Ir6MnTi5 (No. 71) / r2SCAN / unit cell volume (Z = 2) 354.0 Å³
SnSiO4 (No. 164) / MACE-MPA-0 (machine-learned potential) / cell volume V 267.2 Å³ / number of formula units Z 2